1. CuMo5 [C2/m]: DFT-r2SCAN mean bond length between the Cu site and its 12 nearest neighbours 2.749 Å